compound	space group	theory	result
RbIn2Sn2Br7	Imm2	r2SCAN+rVV10 shifted to the HSE06 gap	refractive index at 589 nm (along a) 3.03; refractive index at 589 nm (along b) 2.79; refractive index at 589 nm (along c) 2.92
K2ScSbTe4	P2/m	r2SCAN+rVV10 shifted to the HSE06 gap	refractive index at 589 nm (perpendicular to the ab plane) 3.20; refractive index at 589 nm (along a) 5.27; refractive index at 589 nm (along b) 5.60
CoAl3O6	R3	r2SCAN+U shifted to the HSE06 gap	refractive index at 589 nm (across c) 1.97; refractive index at 589 nm (along c) 1.96
SrBeHf2N4	Cmcm	r2SCAN shifted to the HSE06 gap	refractive index at 589 nm (along a) 3.00; refractive index at 589 nm (along b) 2.77; refractive index at 589 nm (along c) 2.73